Computed values

formula; space group; case; method; (+1/−1) level relative to the valence band maximum [eV]; (+1/−1) level's depth below the conduction band minimum [eV]
BeCN2; I-42d, tetragonal; O_{N} defect; HSE06 hybrid DFT; 3.01; 2.80